{"formula": "rutile-type nickel difluoride", "xc": "r²SCAN", "magnetic moment [μB per formula unit]": 0.00}
{"formula": "KCu₂VO₄", "sg": "Pmn2₁", "xc": "HSE06", "magnetic moment [μB per formula unit]": 0.00}
{"formula": "Rh₇Co₂", "sg": "P3̄1m", "xc": "r²SCAN+rVV10", "remark": "not the ground state", "magnetic moment [μB per formula unit]": 7.42}
{"formula": "Mn₂Fe₃Al₄", "sg": "P3̄m1", "xc": "HSE06", "remark": "doubtful", "magnetic moment [μB per formula unit]": 10.43}